Computed values

formula & space group & functional & energy above the convex hull [meV atom⁻¹] & atomization energy per atom [eV per atom] & calculated density [g/cm3] & measured \\
\hline
CdSe & Pm-3n, No. 223 & r²SCAN+rVV10 & 139 & 2.60 & 4.50 & CdSe (P63mc): cohesive energy 108.8 kcal/mol; CdSe (hexagonal, P63mc): density 5.655 g/cm³ (single crystal, 298 K) \\
Na$_{4}$CuIn$_{3}$O$_{8}$ & C2/m, No. 12 & r²SCAN & 55 & 4.03 & 5.39 & - \\